crystal, space group, method, "electrons per atom (filled shells, Ni 3d)", "band centre from the Fermi level (filled shells, Ni 3d) [eV]", "electrons per atom (filled shells, Au 5d)", "band centre from the Fermi level (filled shells, Au 5d) [eV]", "electrons per atom (filled shells, Ge 4s)", "band centre from the Fermi level (filled shells, Ge 4s) [eV]"
Ca2Ni3AuGe4, P-4m2, DFT-r2SCAN, 8.9, -2.00, 9.6, -5.55, 1.6, -8.94